With r2SCAN+rVV10, we obtain for V₃B₄ (001) [Immm] on As₂Se₃ (010) [P2₁/c] a shortest distance across the interface of 2.27 Å and an interface dipole of -0.66 eV. With r2SCAN, we obtain for intermetallic Mg₃Pd₃In₂ (Immm, no. 71) an electric field gradient V_zz at In of -8.44 ×10²¹ V/m², an In quadrupolar asymmetry parameter η_Q of 0.42, an absolute value of eQV_zz/h at the indium nucleus of 158 MHz and a highest ν_NQR(In) of 25.9 MHz. With r2SCAN, we obtain for Hf₈C₄N (R-3m, no. 166) a mean atomic volume of 15 A^3/atom. With LDA, we obtain for Ba₂Sb (barium antimonide) (Fm-3m, no. 225) a density of states within about 0.2 eV of the Fermi energy of 0.969 states/eV per atom, a Fermi-surface average of v_F of 3.027 10⁵ m/s, a shear modulus (VRH average) of 7.88 GPa, a VRH Young's modulus of 21.67 GPa, a C11 of 45.88 GPa and a C12 of 20.54 GPa. With r2SCAN+rVV10, we obtain for amorphous Sn6Se94 (remark: a learned potential made the glass) a gravimetric density of 4.336 g/cm³, a Young modulus of 12.001 GPa, a mean coordination number (MCN) of 2.133, an average bond distance of 2.408 Å and a formation energy of 0.027 eV per atom. With r2SCAN, we obtain for HfCoGe (Pnma) a volumetric mass density of 11.4 g/cm³. Calculations on electron transport in KPF₆ (potassium hexafluorophosphate) (R-3, no. 148) with HSE06 + spin-orbit coupling yield a S (600 K, doping 1e+18 cm⁻³) of -515 uV/K, a S (600 K, doping 1e+19 cm⁻³) of -319 uV/K and a S (600 K, doping 1e+20 cm⁻³) of -140 uV/K. With r2SCAN, we obtain for IrRh2Al4 (Cmmm) a λ of 0.380 and an electron mean free path λ (300 K) of 13.92 nm.